First-principles data

## monoclinic francium neptunium fluoride (Fr₃NpF₇) (Cm)
r2SCAN+U results
magnitude of ms(Np) with SOC: 2.48 μB
total spin moment M_spin with spin–orbit coupling (SOC): 2.87 μB per formula unit

## monoclinic Ba1 Co1 O6 Te1 (C2)
r2SCAN+U results
magnitude of ms(Co) with SOC: 0.96 μB

## rhombohedral cobalt thorium fluoride (CoThF₆) (R-3)
r2SCAN+U results
magnitude of ms(Co) with SOC: 2.65 μB
total spin moment M_spin with spin–orbit coupling (SOC): 3.00 μB per formula unit

## orthorhombic sodium palladium neptunium sulfide (NaPdNp₂S₄) (Cmcm)
DFT (r2SCAN) results
magnitude of ms(Pd) with SOC: 0.13 μB
magnitude of ms(Np) with SOC: 3.21 μB
total spin moment M_spin with spin–orbit coupling (SOC): 6.75 μB per formula unit

## rhombohedral potassium scandium neptunium sulfide (K₄ScNp₃S₈) (R-3m)
r2SCAN+rVV10 results
magnitude of ms(Np) with SOC: 3.49 μB
total spin moment M_spin with spin–orbit coupling (SOC): 11.62 μB per formula unit

## monoclinic lithium copper neptunium sulfide (Li₂CuNpS₄) (P2/m)
DFT (r2SCAN) results
magnitude of ms(Cu) with SOC: 0.35 μB
magnitude of ms(Np) with SOC: 2.65 μB
magnitude of ms(S) with SOC: 0.12 μB

## monoclinic bismuth manganese oxide (BiMn₇O₁₂) (Cm)
r2SCAN+U results
magnitude of ms(Mn) with SOC: 3.44 μB
total spin moment M_spin with spin–orbit coupling (SOC): 27.98 μB per formula unit

## rhombohedral protactinium titanium sulfide (PaTi₄S₈) (R-3m)
DFT (r2SCAN) results
magnitude of ms(Pa) with SOC: 0.21 μB
magnitude of ms(Ti) with SOC: 0.39 μB
total spin moment M_spin with spin–orbit coupling (SOC): 1.28 μB per formula unit

## tetragonal intermetallic TiTa₂Ir (P4₂/mmc)
DFT (r2SCAN) results
magnitude of ms(Ti) with SOC: 0.35 μB

## monoclinic manganese tantalum selenide (MnTa₂Se₆) (C2/m)
r2SCAN+rVV10 results
magnitude of ms(Mn) with SOC: 3.41 μB
magnitude of ms(Ta) with SOC: 0.19 μB
total spin moment M_spin with spin–orbit coupling (SOC): 3.80 μB per formula unit

## GdAu2Zn3 (P6/mmm)
DFT (r2SCAN) results
magnitude of ms(Gd) with SOC: 7.09 μB
total spin moment M_spin with spin–orbit coupling (SOC): 7.34 μB per formula unit

## tetragonal uranium iron silicide (UFe₂Si₂) (I4/mmm)
DFT (r2SCAN) results
magnitude of ms(U) with SOC: 2.09 μB
magnitude of ms(Fe) with SOC: 2.50 μB
total spin moment M_spin with spin–orbit coupling (SOC): 2.29 μB per formula unit

## hexagonal potassium rhenium fluoride (K₃ReF₈) (P6₃mc)
DFT (r2SCAN) results
magnitude of ms(Re) with SOC: 0.95 μB

## monoclinic sodium ytterbium iron oxide (NaYbFeO₃) (C2/m)
r2SCAN+U results
magnitude of ms(Yb) with SOC: 0.77 μB
magnitude of ms(Fe) with SOC: 3.45 μB
total spin moment M_spin with spin–orbit coupling (SOC): 4.91 μB per formula unit

## orthorhombic intermetallic CrRh₃Pt₂ (Cmmm)
DFT (r2SCAN) results
magnitude of ms(Cr) with SOC: 2.59 μB

## monoclinic sodium magnesium uranium sulfide (Na₃Mg₂US₆) (C2/m)
DFT (r2SCAN) results
magnitude of ms(U) with SOC: 1.10 μB

## PbTa3(PO4)6 (R3)
DFT (r2SCAN) results
magnitude of ms(Pb) with SOC: 0.20 μB
total spin moment M_spin with spin–orbit coupling (SOC): 1.00 μB per formula unit

## monoclinic lead indium protactinium chloride (PbIn₂PaCl₈) (P2/m)
r2SCAN+rVV10 results
magnitude of ms(Pa) with SOC: 0.85 μB
total spin moment M_spin with spin–orbit coupling (SOC): 0.93 μB per formula unit

## TlCeF6 (Fm-3m)
DFT (r2SCAN) results
magnitude of ms(Tl) with SOC: 0.19 μB
magnitude of ms(Ce) with SOC: 0.28 μB
total spin moment M_spin with spin–orbit coupling (SOC): 0.99 μB per formula unit

## Pb(O2)Br2 (C2/m)
r2SCAN+rVV10 results
magnitude of ms(O) with SOC: 0.57 μB

## orthorhombic neptunium plutonium oxide (Np₂PuO₆) (Immm)
r2SCAN+U results
magnitude of ms(Np) with SOC: 2.54 μB
magnitude of ms(Pu) with SOC: 3.50 μB

## Li4CoIrO6 (C2)
r2SCAN+U results
magnitude of ms(Ir) with SOC: 0.72 μB

## tetragonal francium manganese fluoride (FrMnF₄) (P4/n)
r2SCAN+U results
magnitude of ms(Mn) with SOC: 3.29 μB
total spin moment M_spin with spin–orbit coupling (SOC): 4.00 μB per formula unit

## monoclinic intermetallic Fe₂PdPt₆ (C2/m)
DFT (r2SCAN) results
magnitude of ms(Fe) with SOC: 3.48 μB
magnitude of ms(Pd) with SOC: 0.25 μB
magnitude of ms(Pt) with SOC: 0.29 μB
total spin moment M_spin with spin–orbit coupling (SOC): 8.67 μB per formula unit

## Tl2MnNpTe4 (P2/m)
r2SCAN+rVV10 results
magnitude of ms(Mn) with SOC: 4.47 μB
magnitude of ms(Np) with SOC: 3.21 μB
total spin moment M_spin with spin–orbit coupling (SOC): 7.90 μB per formula unit

## rhombohedral rubidium strontium iridium oxide (Rb₃Sr₃IrO₈) (R-3m)
DFT (r2SCAN) results
magnitude of ms(Ir) with SOC: 0.83 μB
total spin moment M_spin with spin–orbit coupling (SOC): 1.86 μB per formula unit

## MnInTiTe3 (P21/m)
r2SCAN+rVV10 results
magnitude of ms(Mn) with SOC: 4.04 μB
magnitude of ms(Ti) with SOC: 0.83 μB

## monoclinic CuCmS₂ (P2₁/c)
DFT (r2SCAN) results
abs(ms) on Cm (SOC): 6.52 μB

## monoclinic sodium protactinium uranium telluride (Na₃PaU₂Te₆) (C2/m)
r2SCAN+rVV10 results
magnitude of ms(Pa) with SOC: 1.26 μB
magnitude of ms(U) with SOC: 2.62 μB

## orthorhombic barium palladium uranium sulfide (Ba₂PdUS₅) (Cmc2₁)
r2SCAN+rVV10 results
magnitude of ms(U) with SOC: 1.33 μB
total spin moment M_spin with spin–orbit coupling (SOC): 1.09 μB per formula unit

## tetragonal barium plutonium titanium oxide (BaPuTi₂O₆) (P4/mmm)
r2SCAN+U results
magnitude of ms(Pu) with SOC: 4.60 μB
magnitude of ms(Ti) with SOC: 0.34 μB
total spin moment M_spin with spin–orbit coupling (SOC): 5.85 μB per formula unit

## TlCeTe2 (R-3m)
r2SCAN+rVV10 results
magnitude of ms(Ce) with SOC: 1.04 μB